Simulation summary

Ag9 Cu3 Sn4 in Pm, no. 6 by r2SCAN -> formation energy from the elements 0.06 eV/atom
Au2 Ca1 In2 in P2₁/m, no. 11 by r2SCAN -> formation energy from the elements -0.56 eV/atom
Nb₅Si₃ (pentaniobium trisilicide) in I4/mcm, no. 140 by r2SCAN -> formation energy from the elements -0.69 eV/atom; vs experiment: formation enthalpy = -486 kJ/mol (298 K)
Al3 Ni1 Ru2 U3 in P-62m, no. 189 by r2SCAN -> formation energy from the elements -0.47 eV/atom